Computed values

compound, symmetry, system, theory, result
Sc₃Sn, P6₃/mmc, constrained to the Ti₃Sn lattice, DFT (PBEsol), lowest optical phonon frequency at Γ (imaginary shown as negative) 81.49 cm^-1
Lu₇ScHf₆N₁₄, P1, -, DFT (r2SCAN), formation enthalpy -2.05 eV/atom
Rb₂Ge₂S₅, C2/c, -, r2SCAN+rVV10, B0 17 GPa
Fe5Al6, C2/m, "Ni substituting for Fe (8-fold site), 1 in 15", vdW-DF2, N(E) within ~0.4 eV of EF 0.922 states/eV per atom; spin polarization around the Fermi energy -34.68 %; total magnetic moment per cell 8.469 μB; maximum site-projected spin moment 1.912 μB